DFT results

Ba₄PtTi₂O₁₀ in Cmce, no. 64, Ba-site La, 8f site at (0, 0.03, 0.36)
functional: r2SCAN with HSE06 band edges
emission FWHM at room temperature for hole capture in charge state -1: 0.66 eV

Lu₂Ti₄O₁₁ in C2/c, no. 15, Ti-site Nb, 8f site at (0.03, 0.48, 0.4)
functional: r2SCAN with HSE06 band edges
emission FWHM at room temperature for hole capture in charge state 0: 0.65 eV

rutile stannic oxide, Sn-site La
functional: DD-RSH-CAM
remark: further charges may be stable
spectral width of the emission at room temperature (e⁻ capture, initial q = 0): 0.71 eV

orthorhombic calcium metagermanate perovskite, Ge-site Al
functional: r2SCAN with HSE06 band edges
spectral width of the emission at room temperature (e⁻ capture, initial q = 0): 0.64 eV

Y2(CN2)3 in R-3c, Mn on Y's site
functional: r2SCAN with HSE06 band edges
spectral width of the emission at room temperature (e⁻ capture, initial q = 0): 0.71 eV

scheelite-type barium molybdate, Mo-site Ta
functional: r2SCAN with HSE06 band edges
remark: further charges may be stable
spectral width of the emission at room temperature (e⁻ capture, initial q = 0): 0.62 eV

cubic SrTiO3 in Pm-3m, Zr on Sr's site
functional: DD-RSH-CAM
remark: further charges may be stable; The perfect crystal gains by a distortion that a defect or a carrier set off in another calculation, so it is probably unstable at 0 K, and these numbers are for the undistorted form
emission FWHM at room temperature for hole capture in charge state +1: 0.75 eV

BaZn₃V₂O₈(OH)₂ in R-3m, no. 166, O-site N, 6c site (0, 0, 0.21)
functional: r2SCAN with HSE06 band edges
remark: By its imaginary polar vibration the perfect crystal would distort at 0 K, and these numbers are for the undistorted form
spectral width of the emission at room temperature (e⁻ capture, initial q = 0): 0.59 eV

Nb2PS10 in P21212, N on S's site, site 4c at 0.06 0.62 0.4
functional: r2SCAN+rVV10 with HSE06 band edges
spectral width of the emission at room temperature (e⁻ capture, initial q = 0): 0.21 eV

wurtzite-stannite Cu2ZnGeS4 in Pmn21, N on S's site, site 2a at 0 0.68 0.36
functional: r2SCAN with HSE06 band edges
remark: further charges may be stable
spectral width of the emission at room temperature (e⁻ capture, initial q = 0): 0.23 eV

3C-silicon carbide, Si-site Ca
functional: r2SCAN with HSE06 band edges
spectral width of the emission at room temperature (e⁻ capture, initial q = +1): 0.39 eV

magnesium germanium nitride in Cm, no. 8, N-on-Ge antisite, Wyck. 2a, frac. coords. 0.5 0 0.51
functional: r2SCAN with HSE06 band edges
emission FWHM at room temperature for hole capture in charge state -1: 0.56 eV

Lu3ScO6 in R-3, Zr on Sc's site, site 3b at 0 0 0.5
functional: r2SCAN with HSE06 band edges
remark: further charges may be stable
emission FWHM at room temperature for hole capture in charge state 0: 0.72 eV

CsPrS2 in R-3m, Cs on Pr's site
functional: r2SCAN+rVV10 with HSE06 band edges
remark: further charges may be stable
spectral width of the emission at room temperature (e⁻ capture, initial q = -1): 0.40 eV

Mg2HgZnS4 in I-42m, Mg vacancy
functional: r2SCAN with HSE06 band edges
remark: further charges may be stable
spectral width of the emission at room temperature (e⁻ capture, initial q = -1): 0.45 eV

MgAl₂TiO₆ in R3, no. 146, O vacancy, 9b site (0.06, 0.7, 0.28)
functional: r2SCAN with HSE06 band edges
remark: further charges may be stable
emission FWHM at room temperature for hole capture in charge state +1: 0.70 eV

BiZn₂VO₆ in P-1, no. 2, Zn-site Li, 2i position, fractional coordinates 0.28, 0.39, 0.67
functional: r2SCAN with HSE06 band edges
spectral width of the emission at room temperature (e⁻ capture, initial q = 0): 0.57 eV

BaMgBiF in P4/nmm, no. 129, Bi-site O
functional: r2SCAN+rVV10 with HSE06 band edges
emission FWHM at room temperature for hole capture in charge state 0: 0.38 eV

Tb₃WO₆(BO₃) in P6₃, no. 173, Tb vacancy
functional: r2SCAN with HSE06 band edges
remark: further charges may be stable
spectral width of the emission at room temperature (e⁻ capture, initial q = -2): 0.79 eV

Zn₃BeS₄ in I-42m, no. 121, S vacancy
functional: r2SCAN with HSE06 band edges
remark: further charges may be stable
spectral width of the emission at room temperature (e⁻ capture, initial q = +2): 0.52 eV

orthorhombic calcium zirconium oxide in Pnma, no. 62, O vacancy, 4c site (0.46, 0.25, 0.61)
functional: r2SCAN with HSE06 band edges
remark: further charges may be stable
emission FWHM at room temperature for hole capture in charge state +1: 0.66 eV

Al₄SnO₇ in Pmn2₁, no. 31, O-site Cl, 4b site (0.15, 0.2, 0.66)
functional: r2SCAN with HSE06 band edges
remark: further charges may be stable
emission FWHM at room temperature for hole capture in charge state 0: 0.74 eV

Sr₂P₂S₆ in P2₁/c, no. 14, S-site As, Wyckoff position 4e at (0.28, 0.69, 0.96)
functional: r2SCAN with HSE06 band edges
spectral width of the emission at room temperature (e⁻ capture, initial q = 0): 0.44 eV

Sr₂(CN₂)Cl₂ in C2/m, no. 12, Sr-site Li
functional: r2SCAN with HSE06 band edges
remark: further charges may be stable
spectral width of the emission at room temperature (e⁻ capture, initial q = 0): 0.60 eV